1. Ca2NiPt3 (R-3m): SCAN+rVV10 unit cell volume (hexagonal axes, 18 atoms) 306.3 Å³
2. Mo4N3 (I4/mmm): N12 unit cell volume 149.7 Å³, number of formula units Z 2, volume per atom 10.69 Å³
3. Pb₂AlNbO₆ (lead aluminum niobium oxide) (Amm2): MACE-MPA-0 (machine-learned potential) unit-cell volume 260.0 Å³, number of formula units Z 2
4. ScHf₆TiN₁₀ (scandium hafnium titanium nitride) (Cm): DFT (r2SCAN) unit cell volume 420.5 Å³, number of atoms in the cell 36
5. V3P (I-4): DFT (PBEsol) unit cell volume (32 atoms) 399.7 Å³, volume per atom 12.49 Å³
6. CuSbSn (P4/nmm): PET-OMat-S (machine-learned potential) conventional cell volume 140.6 Å³, number of formula units Z 2, volume per atom 23.43 Å³
7. La₂WMoN₆ (lanthanum tungsten molybdenum nitride) (R3): r²SCAN+rVV10 unit-cell volume (hexagonal axes, 30 atoms) 387.3 Å³
8. Pd₂Te₂IBr₃ (Pm): rVV10 cell volume (8 atoms) 227.1 Å³, volume per atom 28.39 Å³
9. BaTiRuO₆ (barium titanium ruthenium oxide) (P312): DFT (r2SCAN) unit cell volume (9 atoms) 132.7 Å³
10. Sr₈GeSi₇P₁₆ (I4̄): DFT (r2SCAN) unit-cell volume 1482 Å³, number of atoms in the cell 64
11. Li₃Ti₃Ir₃SnSi₂ (Imm2): DFT (PBEsol) cell volume V (24 atoms) 329.9 Å³
12. HfWTi₂O₈ (hafnium tungsten titanium oxide) (Pm): DFT (r2SCAN) cell volume V (12 atoms) 134.4 Å³
13. HfTe (hafnium telluride) (I4₁md): CHGNet 0.3.0 (machine-learned potential) (remark: doubtful: it relaxed to a cell whose proportions differ from the given one's by over 8%) cell volume V (Z = 4) 193.5 Å³, volume per atom 24.19 Å³
14. Li₃WO₄ (lithium tungsten oxide) (P1̄): r²SCAN+U volume of the conventional unit cell 144.0 Å³, number of atoms in the cell 16, volume per atom 9.000 Å³
15. Li₂SnN₂ (lithium tin nitride) (P3̄m1): DFT (PBEsol) volume of the unit cell 50.08 Å³, number of formula units Z 1, volume per atom 10.02 Å³
16. Rh-Pd-Zn compound RhPdZn₆ (P4/mmm): DFT (r2SCAN) cell volume 109.3 Å³, number of formula units Z 1
17. HgGa2Te4 (Cmc21): DFT (r2SCAN) volume of the conventional unit cell 918.1 Å³, number of formula units Z 4
18. NbMoN (P4/nmm): DFT (r2SCAN) volume of the unit cell 74.49 Å³, number of atoms in the cell 6
19. Ti-W-Al compound TiWAl₆ (Cmmm): DFT (r2SCAN) unit cell volume 241.4 Å³, number of atoms in the cell 16, volume per atom 15.09 Å³
20. 2H-SnS₂: HSE06+D3 unit cell volume 65.31 Å³, number of atoms in the cell 3
21. Rh₂ZnGe (rhodium zinc germanide) (P4/mmm): DFT (r2SCAN) unit cell volume 54.29 Å³, number of atoms in the cell 4, volume per atom 13.57 Å³
22. Fe-Al compound Fe₇Al (Fm3̄m): SevenNet-0 (machine-learned potential) unit cell volume (Z = 4) 389.8 Å³
23. Sr₆AsP₂At₃ (C2/c): DFT (PBEsol) volume of the unit cell (Z = 4) 1681 Å³, volume per atom 35.03 Å³
24. MgHgZn₃Se₅ (magnesium mercury zinc selenide) (R3m): PET-MAD-S 1.6 (machine-learned potential) cell volume (hexagonal axes) 742.7 Å³, number of formula units Z 3
25. Ca4Ga3 (P4/nmm): DFT (r2SCAN) volume of the conventional unit cell 389.1 Å³, number of formula units Z 2
26. Mg₂V₃O₈ (magnesium vanadium oxide) (C2/m): PET-OMat-S (machine-learned potential) volume of the unit cell 287.1 Å³, number of atoms in the cell 26, volume per atom 11.04 Å³
27. Mn4NiRh2Pd (P4/mmm): DFT (r2SCAN) unit-cell volume (8 atoms) 111.3 Å³, volume per atom 13.91 Å³
28. Ce-Y-Pb compound CeY₂Pb₇ (Cmmm): DFT (r2SCAN) unit cell volume 576.6 Å³, number of atoms in the cell 20
29. Ge (Ia3̄): PET-OMAD-S (machine-learned potential) volume of the conventional unit cell 333.7 Å³, number of atoms in the cell 16
30. Na₃YI₆ (sodium yttrium iodide) (C2): r²SCAN+rVV10 cell volume 748.4 Å³, number of atoms in the cell 20
31. Sr-Mg-Ag compound SrMg₂Ag (P4/mmm): DFT (PBEsol) volume of the unit cell (4 atoms) 101.5 Å³, volume per atom 25.38 Å³
32. LiBe(SO4)F (Cc): DFT (r2SCAN) unit cell volume (Z = 4) 369.6 Å³, volume per atom 11.55 Å³